Q: What does DFT-HSE06 give for tetragonal CaZrGa intermetallic (space group P4/nmm)?
A: The volume of the unit cell (6 atoms) is 157.2 Å³ and the volume per atom is 26.19 Å³.

Q: What does DFT-r2SCAN give for monoclinic calcium magnesium cadmium oxide (Ca₇MgCd₂O₁₀) (space group Cm)?
A: The cell volume is 527.2 Å³ and the number of atoms in the cell is 40.

Task: estimate the rev-vdW-DF2 result for monoclinic WMoO₄Br₄ (space group Pm).
Answer: volume of the unit cell 250.3 Å³ and number of formula units Z 1

Task: estimate the PET-OMat-S (machine-learned potential) result for monoclinic Rb₃NaAg₂Bi₂ intermetallic (space group Pm).
Answer: volume of the conventional unit cell 309.4 Å³ and number of formula units Z 1

Task: estimate the DFT-PBEsol result for Si4Ge3Sn (space group Cm).
Answer: volume of the unit cell 362.9 Å³ and number of atoms in the cell 16

Task: estimate the DFT-HSE06 result for AlB4P5 (space group R3m).
Answer: unit-cell volume (hexagonal axes, 30 atoms) 394.4 Å³ and volume per atom 13.15 Å³

Task: estimate the DFT-r2SCAN result for monoclinic lanthanum iridium oxide (LaIrO₄) (space group P2₁/c).
Answer: volume of the conventional unit cell 318.5 Å³ and number of atoms in the cell 24

Task: estimate the PET-OMat-S (machine-learned potential) result for tetragonal ZnGeSi₂N₄ (space group I4̄).
Answer: cell volume V (Z = 2) 184.4 Å³

Q: What does HISS+SOC give for rhombohedral ordered In₀.₆Ga₀.₄As₀.₂Sb₀.₈ (space group R3m)?
A: The conventional cell volume (hexagonal axes) is 916.7 Å³ and the number of atoms in the cell is 30.

Q: What does r2SCAN+rVV10 give for luzonite Cu₃AsS₄?
A: The volume of the unit cell (Z = 2) is 286.2 Å³.

Q: What does DFT-PBEsol give for monoclinic GaB₃As₂PSb (space group Cm)?
A: The cell volume is 258.2 Å³, the number of atoms in the cell is 16 and the volume per atom is 16.14 Å³.

Task: estimate the DFT-PBEsol result for monoclinic molybdenum antimonide (Mo₂Sb₃) (space group C2/m).
Answer: unit-cell volume 412.4 Å³ and number of formula units Z 4

Task: estimate the PET-MAD-S 1.6+D3(BJ) (machine-learned potential) result for Cs2CaH4 (space group I4/mmm).
Answer: unit cell volume (Z = 2) 320.1 Å³

Q: What does DFT-r2SCAN give for cubic sodium scandium titanium nitride (NaScTi₆N₈) (space group Fm3̄m)?
A: The unit cell volume is 626.6 Å³ and the number of atoms in the cell is 64.

Task: estimate the r2SCAN+rVV10 result for tetragonal strontium bismuth antimonide (Sr₂Bi₃Sb₃) (space group P4mm).
Answer: cell volume V 241.4 Å³, number of formula units Z 1 and volume per atom 30.17 Å³

Task: estimate the r2SCAN+rVV10 result for rhombohedral titanium aluminum nitride (Ti₂AlN) (space group R3m).
Answer: unit cell volume (hexagonal axes) 156.1 Å³, number of formula units Z 3 and volume per atom 13.01 Å³